First-principles data

r²SCAN+rVV10 run on SrSn4Se5 (Immm) finished: energy above hull = 53 meV/atom, cohesive energy = 3.74 eV/atom, density = 5.73 g/cm³, formation energy with spin-orbit coupling = -0.798 eV/atom
HSE06 + spin-orbit coupling run on CaMg₂Bi₂ (P3̄m1) finished: undoped conductivity over relaxation time (a, 300 K) = 4.5e-05 ×10¹⁸ per Ω m s, undoped conductivity over relaxation time (a, 600 K) = 0.030 ×10¹⁸ per Ω m s, undoped conductivity over relaxation time (a, 900 K) = 0.35 ×10¹⁸ per Ω m s, undoped conductivity over relaxation time (c, 300 K) = 6.4e-05 ×10¹⁸ per Ω m s, undoped conductivity over relaxation time (c, 600 K) = 0.028 ×10¹⁸ per Ω m s, undoped conductivity over relaxation time (c, 900 K) = 0.27 ×10¹⁸ per Ω m s
r²SCAN+rVV10 run on Ga₀.₁₄Ge₀.₂₉Te₀.₁₇Se₀.₄ glass (remark: a learned potential made the glass) finished: mean Born charge (Ga) = 2.49 e, mean Born charge (Ge) = 2.23 e, mean Born charge (Se) = -1.92 e, mean Born charge (Te) = -1.35 e
r2SCAN meta-GGA run on TiZr (Pmma) (remark: doubtful: it relaxed to a cell whose proportions differ from the given one's by over 8%) finished: volume = 20.4 Å³ per atom
r²SCAN with HSE06 band edges run on CdZn₃O₄ (Pmn2₁), V_Cd finished: zero phonon line (electron capture at charge -1) = 0.77 eV, relaxation energy (electron capture at charge -1) = 0.45 eV, mean phonon energy (electron capture at charge -1) = 49 meV, lower bound on the Huang Rhys factor (electron capture at charge -1) = 9.3, classical barrier to nonradiative capture (electron capture at charge -1) = 0.06 eV
r²SCAN+rVV10 run on CsRb₂LaCl₆ (R3) finished: volume = 38.6 Å³ per atom
r2SCAN meta-GGA run on Ca₂NH (Fd3̄m) finished: static dielectric constant = 15.6
r²SCAN+rVV10 run on La₄N₂Te₂Se (C2/m), at 300 kelvin finished: median speed (heat carriers along the worst direction) = 1.3 km/s, median lifetime (heat carriers along the worst direction) = 13 ps